r2SCAN gives CuPd7S8 (P-4) a net magnetic moment of 0.00 μB per formula unit.
r2SCAN gives Sr3Ca12Y (P4/mmm) a net magnetic moment of 0.00 μB/formula unit.
r2SCAN0 gives YTiBr2Cl4 (P1) (remark: another spin order may be lower) a magnetic moment of 1.00 μB per formula unit.
r2SCAN+rVV10 gives BiRuO3 (R3m) (remark: another spin order may be lower) a magnetic moment per formula unit of 1.00 μB.
r2SCAN gives B2 Ge1 Mn5 (I4/mcm, tetragonal) a total magnetic moment of 10.61 μB per formula unit.
r2SCAN predicts that In1 Lu1 Pb1 S4 (Pnma, orthorhombic) has a magnetic moment of 0.00 μB/formula unit.
r2SCAN predicts that Nb1 O4 Ta1 (C2/m, monoclinic) has a total magnetic moment of 0.00 μB per formula unit.
PBEsol+SOC predicts that GdSn3 (Pm-3m) (remark: not the ground state) has a magnetic moment per formula unit of 6.71 μB.
r2SCAN+rVV10 predicts that Ba1 La3 Se4 (P63/mmc, hexagonal) has a total magnetic moment per formula unit of 0.00 μB.
r2SCAN+rVV10 predicts that Mn6 Po4 Sn1 (I4/mmm, tetragonal) has a total magnetic moment per formula unit of 0.00 μB.
HSE06+D3 gives Pb1 Se2 (P63mc, hexagonal) a magnetic moment of 0.00 μB/formula unit.
r2SCAN gives Li2BaTe2 (I4/mmm) a magnetic moment per formula unit of 0.00 μB.
r2SCAN+D4 gives Ge3 Se2 Te1 (Cm, monoclinic) a magnetic moment of 0.00 μB/formula unit.
v2-sregTM predicts that Mn3Si (Fm-3m) has a total spin moment per formula unit of 3.00 μB.
LDA predicts that I1 K1 P1 Ti1 (R3m, rhombohedral) (remark: another spin order may be lower) has a total magnetic moment per formula unit of 0.99 μB.
r2SCAN gives CaNi3ZnAl (P2/m) a net moment per formula unit of 0.00 μB.
r2SCAN gives C1 I1 Sc2 (P63/mmc, hexagonal) a total spin moment of 0.00 μB/formula unit.
r2SCAN predicts that V3 Zn1 (Pm-3m, cubic) (remark: another spin order may be lower) has a total magnetic moment per formula unit of 1.63 μB.
r2SCAN gives C1 Li1 N1 O1 (I-4, tetragonal) a total spin moment of 0.00 μB per formula unit.
OFR2 gives MnPS3 (C2/m) (remark: in its own antiferromagnetic order) a total spin moment of 0.00 μB/formula unit.
r2SCAN+rVV10 gives Co2 Te6 V1 (C2/m, monoclinic) a total spin moment per formula unit of 0.00 μB.
r2SCAN+rVV10 predicts that Al2 Pb1 Te4 (Cccm, orthorhombic) has a total spin moment of 0.00 μB per formula unit.
r2SCAN+rVV10 gives Se3 Te1 Tl4 (C2/c, monoclinic) a magnetic moment per formula unit of 0.00 μB.
r2SCAN predicts that Ni2 Pd2 Pt5 (C2/m, monoclinic) has a total magnetic moment of 3.92 μB per formula unit.
PBEsol predicts that Cu1 F6 Zr1 (P-1, triclinic) (remark: other calculations of this phase find no net moment) has a magnetic moment of 1.00 μB/formula unit.
r2SCAN predicts that Ce2 Mg1 Ni2 (P4/mbm, tetragonal) (remark: the magnetic order is undecided) has a net magnetic moment of 1.15 μB per formula unit.
LDA predicts that B8 Ca1 Hf3 (P6/mmm, hexagonal) has a total spin moment of 0.00 μB/formula unit.
HSE06+D3(BJ) predicts that FeCoSe (P-3m1) (remark: another spin order may be lower) has a total spin moment per formula unit of 5.00 μB.
r2SCAN gives Co3 Fe1 Zr2 (R-3m, rhombohedral) a total magnetic moment per formula unit of 5.00 μB.
LDA gives Ir3 Ni1 (Pm-3m, cubic) (remark: doubtful) a magnetic moment of 1.17 μB per formula unit.
r2SCAN+U gives Ca3 Co1 O6 (C2, monoclinic) a total magnetic moment of 3.0 μB per formula unit.
r2SCAN predicts that KAuTe (Ibam) has a total magnetic moment of 0.00 μB per formula unit.